First-principles data

- Rb₃ZnH₅ (I4/mcm): r2SCAN shifted to the HSE06 gap refractive index at long wavelengths 1.68, electronic permittivity 2.84, refractive index at 589 nm 1.73, birefringence at long wavelengths 0.014, birefringence at 589 nm 0.016, Abbe number 24
- Na₂MnUSe₄ (P2/m): r²SCAN formation energy -1.39 eV per atom